Simulation summary

| compound | symmetry | system | method | mean distance from the doped site to its 3 nearest neighbours [Å] |
|---|---|---|---|---|
| CN4Si2 | Pc, #7 | substitutional Ge impurity at the N site (3-fold site), 1 of 16 replaced | HSE06 | 2.274 |